Ti2AuGa [Cmmm]
functional: r2SCAN
first-neighbor distance r(Ti–Au): 2.83 Å
first-neighbor distance r(Ti–Ga): 2.83 Å

tetragonal barium copper sulfur fluoride (BaCuSF) [P4/nmm]
functional: r2SCAN
enthalpy of formation: -2.28 eV atom⁻¹

tetragonal Fe<sub>4</sub>Ni<sub>15</sub>Ge [P4/mmm]
functional: r2SCAN
ρ: 8.96 g/cc
E<sub>hull</sub> (compound itself excluded from the hull): 7 meV per atom
atomisation energy per atom: 4.76 eV atom⁻¹
density of states at the Fermi level: 0.60 per eV per atom

PtSi3P2 [P1]
functional: r2SCAN
energy offset between the first and second valence bands: 0.22 eV

SrMg11Ag [C2/m], (010) surface, ending in half a plane of Mg over 2 Mg and 2 Mg
functional: r2SCAN
workfunction: 3.77 eV

tetragonal Na<sub>2</sub>Li<sub>2</sub>SeS [P4mm]
functional: r2SCAN
Se 4p orbital occupancy per atom: 5.4
occupied Se 4p band center relative to the valence band maximum: -1.19 eV
S 3p orbital occupancy per atom: 5.4
occupied S 3p band center relative to the valence band maximum: -1.38 eV

CdZn3Te4 [P-4m2]
functional: LDA
atomic volume: 29.3 Å³/atom

hexagonal cesium lead carbonate fluoride (CsPb(CO<sub>3</sub>)F) [P-6m2]
functional: r²SCAN + spin-orbit coupling
valence-band spin splitting: 11 meV
conduction-band spin splitting Δ<sub>c</sub>: 320 meV

orthorhombic Ba<sub>3</sub>SiBr<sub>2</sub> [Immm]
functional: r²SCAN+rVV10
EFG V<sub>zz</sub> (Si): -1.41 ×10²¹ V/m²
silicon electric field gradient (EFG) asymmetry parameter: 0.73
EFG V<sub>zz</sub> (Br): 1.68 ×10²¹ V/m²
bromine electric field gradient (EFG) asymmetry parameter: 0.50
modulus of the bromine nuclear quadrupole coupling e²Qq/h: 12.6 MHz
highest pure quadrupole resonance frequency of bromine: 6.53 MHz

rhombohedral SrPt<sub>4</sub>ZnSb [R-3]
functional: r2SCAN
total DOS at the Fermi energy calculated with SOC: 0.23 per eV per atom

Cs2Rb3NaCl6 [C2/m]
functional: r²SCAN+rVV10 shifted to the HSE06 gap
static index of refraction (electronic only): 1.57
ε<sub>∞</sub>: 2.46
refractive index at a wavelength of 589 nm: 1.58
optical anisotropy Δn in the long-wavelength limit: 0.002
birefringence (λ = 589 nm): 0.002
Abbe's number: 49

orthorhombic ZrAlGe [Cmcm]
functional: r2SCAN
reflectivity for light of wavelength 450 nm: 52 %
reflectivity for light of wavelength 550 nm: 53 %
reflectivity for light of wavelength 633 nm: 51 %
reflectivity for light of wavelength 650 nm: 52 %